Simulation summary

Ti2MnB2 (P4/mbm) was studied in r2SCAN+DMFT at 600 K with a fixed double counting, where its light transmittance τ<sub>v</sub> (metal film, thickness 10 nm, DMFT) equals 16 %, its E<sub>g</sub> from paramagnetic DMFT optics equals 0.0 eV, its DMFT optical spectral weight below 0.5 eV relative to band theory equals 94 %, its DMFT-calculated linear absorption coefficient for 5000 nm light equals 27.0 per μm, its 5000 nm optical reflectivity within DMFT equals 83 % and its flat-surface solar absorptivity calculated by DMFT equals 43.9 %.